Calculated properties

Compound  Symmetry  Functional  Remark  Result
monoclinic Cu2CdIn2Se5  Cm  r2SCAN+rVV10  -  unit cell volume 500.4 Å³; number of atoms in the cell 20; volume per atom 25.02 Å³
tetragonal VBe4  I4/mmm  r2SCAN meta-GGA  -  unit cell volume (10 atoms) 90.30 Å³
orthorhombic K2PdS2  Immm  DFT (PBEsol)  -  unit cell volume (10 atoms) 234.4 Å³
monoclinic In3Ga4P6As  Cm  PET-OMat-S (machine-learned potential)  -  unit cell volume 659.9 Å³; number of formula units Z 2; volume per atom 23.57 Å³
orthorhombic Ba5In4Te4S7  Imm2  optB88-vdW  -  unit cell volume 1280 Å³; number of atoms in the cell 40
monoclinic PTaO4  Cm  SevenNet-l3i5 (machine-learned potential)  -  unit cell volume (Z = 2) 165.7 Å³
Fr2AsOCl5  I4mm  DFT (PBEsol)  -  unit cell volume 535.1 Å³; number of atoms in the cell 18; volume per atom 29.73 Å³
monoclinic monofluorosilane  P21/c  r2SCAN+D3(BJ)  -  unit cell volume (Z = 4) 252.7 Å³; volume per atom 12.63 Å³
trigonal Pb2SnSTe2  P3m1  r2SCAN+rVV10+SOC  -  unit cell volume 183.0 Å³; number of formula units Z 1
tetragonal elemental iron  I4/mmm  WC  -  unit cell volume (2 atoms) 20.88 Å³
tetragonal indium orthophosphate  I-4  SevenNet-0+D3(BJ) (machine-learned potential)  -  unit cell volume 207.0 Å³; number of atoms in the cell 12
Fe4CoNi  P2/m  SevenNet-l3i5 (machine-learned potential)  -  unit cell volume 69.48 Å³; number of formula units Z 1; volume per atom 11.58 Å³
tetragonal hafnium(IV) oxide  -  SCAN  -  unit cell volume 65.23 Å³; number of atoms in the cell 6
cubic Eu6Os7Ga16  Fm-3m  PBE+U  -  unit cell volume 2153 Å³; number of atoms in the cell 116
S4O5F8  P1  PBE+D3  -  unit cell volume 283.6 Å³; number of formula units Z 1
tetragonal K2TeCl4Br2  I4/mmm  PET-OMAD-S (machine-learned potential)  -  unit cell volume (18 atoms) 544.2 Å³
tetragonal CsErS4  P4/nbm  DFT (PBEsol)  not the ground state  unit cell volume 291.4 Å³; number of atoms in the cell 12
orthorhombic HgGeS  Pmn21  PET-OMAD-S (machine-learned potential)  -  unit cell volume (Z = 2) 134.9 Å³; volume per atom 22.49 Å³
AuCuSb2  P-3m1  DFT (PBEsol)  -  unit cell volume (4 atoms) 83.98 Å³
KAgC2  P4/mmm  DFT (PBEsol)  doubtful: it relaxed to a cell whose proportions differ from the given one's by over 8%  unit cell volume (4 atoms) 93.94 Å³
KLaRu2O6  P4/mmm  SevenNet-l3i5 (machine-learned potential)  -  unit cell volume (10 atoms) 126.6 Å³
VCr2InB4  Pmmm  N12  -  unit cell volume 76.51 Å³; number of atoms in the cell 8
Ba2ZrTiO6  Amm2  DFT (PBEsol)  -  unit cell volume 276.6 Å³; number of formula units Z 2
SOCl2  P21/c  r2SCAN+D4  -  unit cell volume (Z = 4) 381.0 Å³
rhombohedral ordered Cd0.5Zn0.5Te0.5Se0.5  R3m  r2SCAN meta-GGA  -  unit cell volume (hexagonal axes, 12 atoms) 344.4 Å³
hexagonal Sc2AlN  P63/mmc  r2SCAN meta-GGA  -  unit cell volume (8 atoms) 129.0 Å³
T′-neodymium copper oxide  -  r2SCAN+U  -  unit cell volume 191.8 Å³; number of formula units Z 2
LaRu2Si2  I4/mmm  r2SCAN meta-GGA  -  unit cell volume 178.8 Å³; number of formula units Z 2; volume per atom 17.88 Å³
rhombohedral Ta2Nb3As5  R-3m  DFT-LDA  -  unit cell volume (hexagonal axes) 528.9 Å³; number of formula units Z 3; volume per atom 17.63 Å³
CaCu5-type LaCu5  P6/mmm  PET-MAD-S 1.6 (machine-learned potential)  -  unit cell volume (Z = 1) 91.20 Å³
rock-salt muriate of potash  -  PBE+D4  -  unit cell volume 253.7 Å³; number of formula units Z 4; volume per atom 31.71 Å³
hexagonal Rb5AgAs2  P63/mmc  r2SCAN+rVV10  -  unit cell volume 609.1 Å³; number of formula units Z 2; volume per atom 38.07 Å³